DFT results

Crystal; Space group; Theory; ħω_p [eV]; √⟨v_F²⟩ [×10⁵ m/s]; Figure of merit ρ_0λ [×10⁻¹⁶ Ω m²]; min. plasma freq. [eV]; Maximum plasma frequency [eV]; Best-axis ρλ [×10⁻¹⁶ Ω m²]
rhombohedral Ag₈ZnGa₆; R3̄, rhombohedral; DFT-r2SCAN; 4.39; 7.08; 19.4; 4.07; 4.54; 18.6
tetragonal Sc₅Al₃; I4/mmm, tetragonal; DFT-r2SCAN; 1.71; 2.17; 42.5; 1.40; 1.85; 39.6
orthorhombic Nb₃V₂Mo; Cmmm, orthorhombic; DFT-r2SCAN; 2.88; 2.43; 16.7; 2.59; 3.39; 13.0
tetragonal La₂Pt₄ZnAs₃; P4̄m2, tetragonal; DFT-r2SCAN; 3.76; 4.99; 18.3; 3.18; 4.01; 15.7
Y5TiAs6; C2/m; DFT-r2SCAN; 2.70; 5.14; 35.5; 2.55; 2.89; 31.6
rhombohedral Co₃Zn₂Ga₂; R3̄m, rhombohedral; DFT-r2SCAN; 3.93; 3.73; 12.5; 3.55; 4.11; 11.7
tetragonal La₄Bi₂N; I4/mmm, tetragonal; r2SCAN+rVV10; 2.70; 3.87; 28.6; 2.12; 2.94; 25.1
MgMoNi6; P4/mmm; DFT-r2SCAN; 2.08; 2.92; 40.2; 1.98; 2.12; 37.7
CrFeB; Pnma; DFT-r2SCAN; 2.65; 2.34; 18.0; 2.44; 2.86; 15.3
tetragonal CuAu₃; I4/mmm, tetragonal; DFT-r2SCAN; 7.87; 11.9; 9.98; 7.53; 8.50; 8.63
hexagonal Zr₄SiC₂P; P6̄m2, hexagonal; DFT-r2SCAN; 3.18; 4.14; 21.4; 1.77; 3.69; 16.4
orthorhombic Ti₃RhSi₃; Cmcm, orthorhombic; DFT-r2SCAN; 2.46; 2.75; 23.8; 2.02; 3.11; 15.5